We ran r2SCAN+D3(BJ) on TaZr$_2$ [Cmmm, no. 65] and found that its V/N is 20.7 Å^3/atom.
We ran r2SCAN+U on LiWO$_3$ [C2/m, no. 12] and found that its electron effective mass along b is 3.9 mₑ, its electron effective mass along a direction 6° from [100] is 4.0 mₑ and its conduction-band effective mass at 6° from the normal to the (001) plane is 27 mₑ.